First-principles data

Formula & Symmetry & System & Method & Remark & Result & experimental value \\
\hline
W$_{71}$Zr$_{29}$ amorphous alloy & - & - & DFT (r2SCAN) & a learned potential made the glass; some cells are partly ordered; not converged & Seebeck coefficient at 300 K 1.2 μV/K & - \\
CsCl-type FeV & - & (001) in-plane biaxial strain of -1% & HLE17 & doubtful & magnetization M 0.05 Bohr magnetons per atom & unstrained FeV (CuZn type, Pm-3m): saturation moment per atom = 0.49 μB (0 K, ordered state) \\
Co$_{3}$FePd & P2$_{1}$/m, No. 11 & - & hybrid DFT (HSE06) & - & magnetization M 1.90 Bohr magnetons per atom & - \\
Cl$_{8}$Cs$_{3}$K$_{3}$Mn & R$\bar{3}$m, No. 166 & - & r2SCAN+U+rVV10 & - & average volume of cesium atoms by Bader partitioning 37.9 Å3; average volume of potassium atoms by Bader partitioning 21.4 Å3; average volume of manganese atoms by Bader partitioning 11.9 Å3; average volume of chlorine atoms by Bader partitioning 35.4 Å3 & - \\